Simulation summary

r²SCAN run on CdBeS2 [Pna21], (100) surface finished: surface energy = 0.48 J/m2